Calculated properties

Crystal; Space group; Method; Result
Cu3Ba2O5; Imm2; DFT-r2SCAN; volume of the conventional unit cell (Z = 4) 644.8 Å³
Sb2GeO5; Cmc2_1; DFT-r2SCAN; volume of the conventional unit cell (Z = 4) 453.5 Å³
Ge2AlTaO6; Pmm2; DFT-HSE06; volume of the conventional unit cell (Z = 1) 118.1 Å³
MnCdTe2; P-3m1; DFT-PBEsol; "volume of the conventional unit cell 100.7 Å³; number of formula units Z 1"
InCs2Cl5; P4/mmm; r2SCAN+rVV10; "volume of the conventional unit cell 275.3 Å³; number of atoms in the cell 8"
W4VZr; F-43m; PET-OMAD-S (machine-learned potential); "volume of the conventional unit cell (24 atoms) 412.1 Å³; volume per atom 17.17 Å³"
ZnRhSr2; R3m; MACE-MPA-0 (machine-learned potential); "volume of the conventional unit cell (hexagonal axes) 395.2 Å³; number of formula units Z 3"
NiMnLiGe; F-43m; DFT-r2SCAN; "volume of the conventional unit cell 201.1 Å³; number of atoms in the cell 16"